crystal & space group & case & functional & remark & result & measured \\
\hline
Mg$_{3}$SiO$_{4}$F$_{2}$ norbergite & - & at 300 kelvin & r²SCAN & - & a-axis κ$_{ph}$ within one 100 nm crystallite 5.7 W/m·K; lattice thermal conductivity κ$_{L}$ of an individual 100 nm crystallite along the b axis 6.3 W/m·K; c-axis lattice thermal conductivity of a single 100 nm grain 7.2 W/m·K & - \\
RbVP2S7 & C2 & - & r2SCAN+rVV10 & - & shear modulus G 13.9 GPa; Young's modulus of elasticity 35.0 GPa; Poisson's ratio ν 0.25; crystal density 2.68 g/cm3; bulk modulus (K) 21.3 GPa; universal anisotropy factor A$_{U}$ 2.2 & - \\
corundum (Al$_{2}$O$_{3}$) & - & interstitial hydrogen atom complexed with a titanium-on-aluminum substitution ($\mathrm{H_{i}}$–$\mathrm{Ti_{Al}}$) & PBE0 & - & double donor level (2+/+) above E$_{v}$ 3.92 eV; donor level (+/0) above E$_{v}$ 4.57 eV; acceptor level (0/-) above E$_{v}$ 5.95 eV; double acceptor level (-/2-) above E$_{v}$ 7.54 eV & - \\
trigonal ZrMo$_{2}$O$_{8}$ & P$\bar{3}$1c, trigonal & - & r2SCAN+rVV10 & - & elastic stiffness constant C$_{11}$ 93.0 GPa; elastic stiffness constant C$_{12}$ 39.9 GPa; elastic stiffness constant C$_{13}$ 21.6 GPa; elastic stiffness constant C$_{33}$ 27.9 GPa; elastic stiffness constant C$_{44}$ 14.6 GPa; elastic stiffness constant C$_{15}$ -2.2 GPa & - \\
intermetallic Li$_{4}$Eu$_{3}$Bi$_{4}$ & Immm, orthorhombic & 151Eu Mössbauer spectrum & r2SCAN+rVV10 & - & average Mössbauer isomer shift (IS) referenced to EuF$_{3}$ -10.5 mm/s & - \\
Na2BaNb4O8 & P63/mmc & - & r2SCAN+rVV10 & - & formation energy -2.6 eV per atom & - \\
BaRhPdInSn & P4/nmm, tetragonal & - & r²SCAN & - & formation energy -0.6 eV per atom & - \\
intermetallic Mo$_{3}$Ni & Cmmm, orthorhombic & - & HSEsol & - & calculated band gap 0.0 eV & - \\
barium bismuth copper selenide (BaBiCuSe$_{3}$) & P2$_{1}$/m, monoclinic & - & r2SCAN+rVV10 & - & E(VB) − E(VB−1) 0.17 eV & - \\
zirconium tin selenide (Zr$_{3}$Sn$_{2}$Se$_{8}$) & C2/m, monoclinic & - & r2SCAN+rVV10 & - & elastic stiffness constant C$_{46}$ 3.5 GPa & - \\
zirconium titanium germanide (ZrTi$_{2}$Ge) & P4$_{2}$/n, tetragonal & ISPIN = 1 & r²SCAN & - & formation energy -0.5 eV per atom & - \\
rubidium aluminum hydride (Rb$_{2}$AlH$_{5}$) & P4/mmm, tetragonal & - & r²SCAN & - & E(VB) − E(VB−1) 2.38 eV & - \\
cobalt boride (Co$_{2}$B) & I4/mcm, tetragonal & +1% [110] uniaxial strain & SOGGA11 & - & calculated band gap 0.0 eV & unstrained Co2B (I4/mcm): band gap 0 eV (a metal, no gap) \\
L12 TiPd3 & Pm-3m & at 600 K & r²SCAN & metallic, and in good metals electrons carry most of the heat; by r2SCAN, their part is 57 W/(m K) at 300 K; the lattice part leaves out scattering by electrons, so may be too high & lattice contribution to the thermal conductivity 3.7 W/m·K; isotopically pure lattice thermal conductivity 3.8 W/m·K; κ$_{L}$ at 100 nm grain size 3.3 W/m·K; thermal diffusivity due to phonons 1.4 mm²/s; C$_{V}$ 2.77 MJ/(m³ K); heat-capacity-weighted mean anharmonic linewidth relative to frequency (%) 2.8 & - \\
scandium zinc germanide (Sc$_{2}$Zn$_{2}$Ge$_{3}$) & C2/m, monoclinic & - & r²SCAN & - & interband imaginary permittivity ε″ at 0.5 eV 43; interband imaginary permittivity ε″ at 0.75 eV 21; interband imaginary permittivity ε″ at 1 eV 23; interband imaginary permittivity ε″ at 1.25 eV 28; interband imaginary permittivity ε″ at 1.5 eV 25; interband imaginary permittivity ε″ at 2 eV 21 & - \\
ordered LaIn$_{0.125}$Al$_{0.875}$O$_{3}$ & Pm$\bar{3}$m, cubic & - & r2SCAN shifted to the HSE06 gap & - & long-wavelength refractive index 2.05; electronic contribution to the dielectric constant 4.19; refractive index at a wavelength of 589 nm 2.08; constringence 40; photon energy at which the direct absorption coefficient reaches 1 μm⁻¹ 5.50 eV; calculated absorption onset relative to the band gap 0.82 eV & - \\
copper tungsten selenide (Cu$_{2}$WSe$_{4}$) & P$\bar{4}$2m, tetragonal & n-type conduction & r2SCAN + SOC & The undoped crystal's own electrons and holes change the coefficient by 10 μV/K or more up to 10¹⁸ per cm³ at 900 K, and the second set's often at heavier doping and lower temperature too. Those values hang on the gap, and on giving electrons and holes the same relaxation time. r2SCAN usually makes a gap too narrow. HSE06 gives these bands a gap of 1.59 eV & thermoelectric power at room temperature and a carrier density of 1e+18 cm⁻³ -564 μV K⁻¹; thermoelectric power at room temperature and a carrier density of 1e+19 cm⁻³ -366 μV K⁻¹; thermoelectric power at room temperature and a carrier density of 1e+20 cm⁻³ -177 μV K⁻¹; thermoelectric power at room temperature and a carrier density of 1e+21 cm⁻³ -50 μV K⁻¹ & - \\
intermetallic HfRh$_{6}$Sn & P4/mmm, tetragonal & - & r²SCAN & - & N(E$_{F}$) including spin-orbit coupling 0.69 per eV per atom & - \\
intermetallic Fe$_{3}$Co & P4/nmm, tetragonal & - & r²SCAN & - & average Bader charge of Fe 0.04 e; average Bader charge of Co -0.13 e & - \\
Li$_{3}$Au$_{3}$H$_{4}$F$_{2}$ & Cm, monoclinic & - & SevenNet-l3i5+D3(BJ) (machine-learned potential) & - & Hill-averaged shear modulus G$_{H}$ 8.96 GPa; modulus of elasticity (Hill average) 24.93 GPa; highest Γ-point phonon frequency of the simulation cell 1956 1/cm; isotropic Poisson ratio (VRH) 0.391; longitudinal wave velocity of the polycrystalline aggregate 2.517 km s⁻¹; isotropic aggregate V$_{S}$ 1.064 km s⁻¹ & - \\
NaLiTeCl$_{6}$ & P$\bar{3}$1c, trigonal & - & r2SCAN shifted to the HSE06 gap + SOC & - & photon energy at which the direct absorption coefficient reaches 1 μm⁻¹ 3.66 eV; calculated absorption onset relative to the band gap 0.07 eV; photon energy at which the direct absorption coefficient reaches 10 μm⁻¹ 3.66 eV; absorption coefficient at 589 nm from direct transitions 0.00 per μm; η$_{max}$ of an ideal 0.5 μm thick solar cell (direct transitions only) 0.7 % & - \\
EuZrSi$_{2}$O$_{7}$(20$\bar{1}$) & C2, monoclinic & - & r²SCAN & may be polar & surface energy 1.2 J/m² & - \\
magnesium gold gallium selenide (Mg$_{2}$AuGaSe$_{4}$) & I$\bar{4}$2m, tetragonal & n-type conduction & HSE06 + SOC & - & thermoelectric power at room temperature and a carrier density of 1e+18 cm⁻³ -257 μV K⁻¹; thermoelectric power at room temperature and a carrier density of 1e+19 cm⁻³ -96 μV K⁻¹; thermoelectric power at room temperature and a carrier density of 1e+20 cm⁻³ -25 μV K⁻¹ & - \\
Sr$_{2}$H$_{3}$B$_{5}$O$_{11}$ & C2, monoclinic & - & r²SCAN & - & principal EFG component V$_{zz}$ at the Sr site -3.97 ×10²¹ V/m²; Sr-site field-gradient asymmetry parameter 0.42; modulus of the strontium nuclear quadrupole coupling e²Qq/h 29.3 MHz; highest NQR transition frequency for Sr 4.81 MHz & - \\